Calculated properties

We ran DFT (r2SCAN) on CuZrF6 (I4/mmm) and found that its magnetic moment is 0.12 μ_B/atom.